DFT results

## MoCrB4 (P6/mmm)
WC results
net moment per formula unit: 0.00 μB

## CaZnOSe (P6_3mc)
r²SCAN results
net moment per formula unit: 0.00 μB